| formula | space group | functional | result |
|---|---|---|---|
| ZrNb2N | P4/nmm | PET-OMat-S (machine-learned potential) | cell volume V (8 atoms) 124.6 Å³ |
| CaNi4O8 | R-3m | PBE | cell volume V (hexagonal axes, 39 atoms) 476.8 Å³ |
| Hf2NiAsP | P6_3/mmc | r2SCAN | cell volume V (10 atoms) 163.1 Å³ |
| BaCe2O4 | Pnma | r2SCAN+rVV10 | cell volume V (28 atoms) 478.5 Å³; volume per atom 17.09 Å³ |
| K2SrSiO4 | I-42m | PBEsol+D3 | cell volume V 256.7 Å³; number of formula units Z 2; volume per atom 16.05 Å³ |
| YRh3C | Pm-3m | r2SCAN | cell volume V 71.55 Å³; number of formula units Z 1 |
| MgY2CoO6 | R-3 | r2SCAN | cell volume V (hexagonal axes, Z = 3) 317.7 Å³ |
| Li2LuInI6 | Fm-3m | PBE | cell volume V 1955 Å³; number of formula units Z 4 |
| ScCu3In2O6 | C2/m | SevenNet-0+D3(BJ) (machine-learned potential) | cell volume V 325.6 Å³; number of formula units Z 2 |
| Sr2Nb4O7 | I4/mmm | r2SCAN | cell volume V (26 atoms) 357.8 Å³; volume per atom 13.76 Å³ |
| Cs | Im-3m | SCAN | cell volume V (2 atoms) 236.1 Å³ |
| Ge3Si | P-3m1 | PBEsol+SOC | cell volume V 177.9 Å³; number of formula units Z 2; volume per atom 22.24 Å³ |
| Lu4Cu6S9 | P-1 | r2SCAN | cell volume V 356.1 Å³; number of atoms in the cell 19 |
| silver copper sulfide | Cmcm | LDA | cell volume V 205.8 Å³; number of atoms in the cell 12; volume per atom 17.15 Å³ |
| MgZr3N | Pm-3m | vdW-DF-cx | cell volume V 91.18 Å³; number of atoms in the cell 5 |
| CsRbMg4Hg4As6 | Fmmm | SG4 | cell volume V 1662 Å³; number of atoms in the cell 64; volume per atom 25.97 Å³ |